Calculated properties

Na2CuP (space group Cmcm) by r2SCAN+SOC (remark: The undoped crystal's own electrons and holes change the coefficient by 10 μV/K or more up to 10¹⁹ per cm³ at 900 K, and the second set's often at heavier doping and lower temperature too. Those values hang on the gap, and on giving electrons and holes the same relaxation time. r2SCAN usually makes a gap too narrow. HSE06 gives these bands a gap of 1.31 eV) => undoped electrical conductivity over relaxation time along the a axis at 600 K 0.00075 ×10¹⁸ per Ω m s, undoped electrical conductivity over relaxation time along the a axis at 900 K 0.021 ×10¹⁸ per Ω m s, relaxation-time-normalized electrical conductivity of the undoped crystal parallel to the b axis at 600 K 0.00086 ×10¹⁸ per Ω m s, relaxation-time-normalized electrical conductivity of the undoped crystal parallel to the b axis at 900 K 0.027 ×10¹⁸ per Ω m s, σ_c/τ (undoped, 600 K) 0.0056 ×10¹⁸ per Ω m s, σ_c/τ (undoped, 900 K) 0.17 ×10¹⁸ per Ω m s
silver orthotellurate (space group R-3) by HSE06+SOC => 900 K conductivity-to-relaxation-time ratio (undoped) 0.0087 ×10¹⁸ per Ω m s
SrCaGaGeN (space group P2_1/m) by HSE06+SOC => undoped electrical conductivity over relaxation time along the best-conducting direction at 300 K 0.00074 ×10¹⁸ per Ω m s, undoped electrical conductivity over relaxation time along the best-conducting direction at 600 K 0.23 ×10¹⁸ per Ω m s, undoped electrical conductivity over relaxation time along the best-conducting direction at 900 K 2.0 ×10¹⁸ per Ω m s, undoped σ/τ along the second-best conducting axis at 300 K 0.00013 ×10¹⁸ per Ω m s, undoped σ/τ along the second-best conducting axis at 600 K 0.038 ×10¹⁸ per Ω m s, undoped σ/τ along the second-best conducting axis at 900 K 0.30 ×10¹⁸ per Ω m s
copper indium disulfide (space group Pna2_1) by r2SCAN+SOC (remark: The undoped crystal's own electrons and holes change the coefficient by 10 μV/K or more up to 10¹⁹ per cm³ at 600 K and up to 10²⁰ at 900 K, and the second set's often at heavier doping and lower temperature too. Those values, of which some even have their sign reversed, hang on the gap, and on giving electrons and holes the same relaxation time. r2SCAN usually makes a gap too narrow. HSE06 gives these bands a gap of 1.21 eV) => undoped electrical conductivity over relaxation time along the a axis at 300 K 0.0010 ×10¹⁸ per Ω m s, undoped electrical conductivity over relaxation time along the a axis at 600 K 0.12 ×10¹⁸ per Ω m s, undoped electrical conductivity over relaxation time along the a axis at 900 K 0.66 ×10¹⁸ per Ω m s, relaxation-time-normalized electrical conductivity of the undoped crystal parallel to the b axis at 300 K 0.0010 ×10¹⁸ per Ω m s, relaxation-time-normalized electrical conductivity of the undoped crystal parallel to the b axis at 600 K 0.12 ×10¹⁸ per Ω m s, relaxation-time-normalized electrical conductivity of the undoped crystal parallel to the b axis at 900 K 0.69 ×10¹⁸ per Ω m s
Hf2Pt2InSb (space group I-42d) by HSE06+SOC => undoped electrical conductivity over relaxation time along the a axis at 600 K 0.00020 ×10¹⁸ per Ω m s, undoped electrical conductivity over relaxation time along the a axis at 900 K 0.013 ×10¹⁸ per Ω m s, σ_c/τ (undoped, 600 K) 0.00020 ×10¹⁸ per Ω m s, σ_c/τ (undoped, 900 K) 0.013 ×10¹⁸ per Ω m s
BaAgP (space group P6_3/mmc) by HSE06+SOC => undoped electrical conductivity over relaxation time along the a axis at 600 K 0.0075 ×10¹⁸ per Ω m s, undoped electrical conductivity over relaxation time along the a axis at 900 K 0.16 ×10¹⁸ per Ω m s, σ_c/τ (undoped, 600 K) 0.0018 ×10¹⁸ per Ω m s, σ_c/τ (undoped, 900 K) 0.034 ×10¹⁸ per Ω m s
PdPS (space group Pbcn) by r2SCAN+SOC (remark: The undoped crystal's own electrons and holes change the coefficient by 10 μV/K or more up to 10¹⁹ per cm³ at 900 K, and the second set's often at heavier doping and lower temperature too. Those values, of which some even have their sign reversed, hang on the gap, and on giving electrons and holes the same relaxation time. r2SCAN usually makes a gap too narrow. HSE06 gives these bands a gap of 1.80 eV) => 600 K conductivity-to-relaxation-time ratio (undoped) 0.0011 ×10¹⁸ per Ω m s, 900 K conductivity-to-relaxation-time ratio (undoped) 0.045 ×10¹⁸ per Ω m s
Ba6BiP3 (space group P2_1/m) by r2SCAN+SOC (remark: The undoped crystal's own electrons and holes change the coefficient by 10 μV/K or more up to 10¹⁸ per cm³ at 600 K and up to 10¹⁹ at 900 K, and the second set's often at heavier doping and lower temperature too. Those values hang on the gap, and on giving electrons and holes the same relaxation time. r2SCAN usually makes a gap too narrow. HSE06 gives these bands a gap of 0.78 eV) => undoped electrical conductivity over relaxation time along the best-conducting direction at 300 K 7.5e-05 ×10¹⁸ per Ω m s, undoped electrical conductivity over relaxation time along the best-conducting direction at 600 K 0.055 ×10¹⁸ per Ω m s, undoped electrical conductivity over relaxation time along the best-conducting direction at 900 K 0.61 ×10¹⁸ per Ω m s, undoped σ/τ along the second-best conducting axis at 300 K 1.8e-05 ×10¹⁸ per Ω m s, undoped σ/τ along the second-best conducting axis at 600 K 0.0086 ×10¹⁸ per Ω m s, undoped σ/τ along the second-best conducting axis at 900 K 0.071 ×10¹⁸ per Ω m s
arsenopyrite-type rhodium diantimonide by r2SCAN+SOC (remark: The undoped crystal's own electrons and holes change the coefficient by 10 μV/K or more up to 10¹⁹ per cm³ at 300 K, up to 10²⁰ at 600 K and up to 10²⁰ at 900 K, and the second set's often at heavier doping and lower temperature too. Those values, of which some even have their sign reversed, hang on the gap, and on giving electrons and holes the same relaxation time. HSE06 gives these bands a gap of 0.14 eV) => undoped electrical conductivity normalised by relaxation time τ (third principal axis, 300 K) 0.40 ×10¹⁸ per Ω m s, undoped electrical conductivity normalised by relaxation time τ (third principal axis, 600 K) 3.2 ×10¹⁸ per Ω m s, undoped electrical conductivity normalised by relaxation time τ (third principal axis, 900 K) 8.5 ×10¹⁸ per Ω m s
silicon monophosphide (space group R-3m) by HSE06+SOC => 600 K conductivity-to-relaxation-time ratio (undoped) 0.00028 ×10¹⁸ per Ω m s, 900 K conductivity-to-relaxation-time ratio (undoped) 0.018 ×10¹⁸ per Ω m s
InGeS3 (space group C2/m) by r2SCAN+SOC (remark: The undoped crystal's own electrons and holes change the coefficient by 10 μV/K or more up to 10¹⁹ per cm³ at 900 K, and the second set's often at heavier doping and lower temperature too. Those values hang on the gap, and on giving electrons and holes the same relaxation time. r2SCAN usually makes a gap too narrow. HSE06 gives these bands a gap of 1.41 eV) => 600 K conductivity-to-relaxation-time ratio (undoped) 0.0014 ×10¹⁸ per Ω m s, 900 K conductivity-to-relaxation-time ratio (undoped) 0.049 ×10¹⁸ per Ω m s
Rb2PtC2 (space group P-3m1) by r2SCAN+SOC (remark: The undoped crystal's own electrons and holes change the coefficient by 10 μV/K or more up to 10¹⁹ per cm³ at 900 K, and the second set's often at heavier doping and lower temperature too. Those values hang on the gap, and on giving electrons and holes the same relaxation time. r2SCAN usually makes a gap too narrow. HSE06 gives these bands a gap of 1.49 eV) => undoped electrical conductivity over relaxation time along the a axis at 600 K 0.00067 ×10¹⁸ per Ω m s, undoped electrical conductivity over relaxation time along the a axis at 900 K 0.019 ×10¹⁸ per Ω m s, σ_c/τ (undoped, 600 K) 0.0097 ×10¹⁸ per Ω m s, σ_c/τ (undoped, 900 K) 0.31 ×10¹⁸ per Ω m s
cubic CsSnCl3 (space group Pm-3m) by r2SCAN+SOC (remark: The undoped crystal's own electrons and holes change the coefficient by 10 μV/K or more up to 10¹⁸ per cm³ at 900 K, and the second set's often at heavier doping and lower temperature too. Those values hang on the gap, and on giving electrons and holes the same relaxation time. r2SCAN usually makes a gap too narrow. HSE06 gives these bands a gap of 0.81 eV) => 300 K conductivity-to-relaxation-time ratio (undoped) 3.5e-05 ×10¹⁸ per Ω m s, 600 K conductivity-to-relaxation-time ratio (undoped) 0.011 ×10¹⁸ per Ω m s, 900 K conductivity-to-relaxation-time ratio (undoped) 0.11 ×10¹⁸ per Ω m s
SrZnSn (space group P6_3/mmc) by HSE06+SOC => 300 K conductivity-to-relaxation-time ratio (undoped) 16 ×10¹⁸ per Ω m s, 600 K conductivity-to-relaxation-time ratio (undoped) 21 ×10¹⁸ per Ω m s, 900 K conductivity-to-relaxation-time ratio (undoped) 27 ×10¹⁸ per Ω m s
CaTe2 (space group I4/mcm) by r2SCAN+SOC (remark: The undoped crystal's own electrons and holes change the coefficient by 10 μV/K or more up to 10¹⁸ per cm³ at 300 K, up to 10¹⁹ at 600 K and up to 10²⁰ at 900 K, and the second set's often at heavier doping and lower temperature too. Those values, of which some even have their sign reversed, hang on the gap, and on giving electrons and holes the same relaxation time. r2SCAN usually makes a gap too narrow. HSE06 gives these bands a gap of 0.58 eV) => undoped electrical conductivity over relaxation time along the a axis at 300 K 0.028 ×10¹⁸ per Ω m s, undoped electrical conductivity over relaxation time along the a axis at 600 K 1.1 ×10¹⁸ per Ω m s, undoped electrical conductivity over relaxation time along the a axis at 900 K 4.7 ×10¹⁸ per Ω m s, σ_c/τ (undoped, 300 K) 0.0044 ×10¹⁸ per Ω m s, σ_c/τ (undoped, 600 K) 0.16 ×10¹⁸ per Ω m s, σ_c/τ (undoped, 900 K) 0.65 ×10¹⁸ per Ω m s
RuAsP (space group Pmn21) by r2SCAN+SOC (remark: The undoped crystal's own electrons and holes change the coefficient by 10 μV/K or more up to 10¹⁹ per cm³ at 600 K and up to 10²⁰ at 900 K, and the second set's often at heavier doping and lower temperature too. Those values hang on the gap, and on giving electrons and holes the same relaxation time. r2SCAN usually makes a gap too narrow. HSE06 gives these bands a gap of 0.95 eV) => 300 K conductivity-to-relaxation-time ratio (undoped) 0.00028 ×10¹⁸ per Ω m s, 600 K conductivity-to-relaxation-time ratio (undoped) 0.083 ×10¹⁸ per Ω m s, 900 K conductivity-to-relaxation-time ratio (undoped) 0.77 ×10¹⁸ per Ω m s
Sr3In4Pb (space group Cmcm) by HSE06+SOC => σ_c/τ (undoped, 300 K) 33 ×10¹⁸ per Ω m s, σ_c/τ (undoped, 600 K) 35 ×10¹⁸ per Ω m s, σ_c/τ (undoped, 900 K) 39 ×10¹⁸ per Ω m s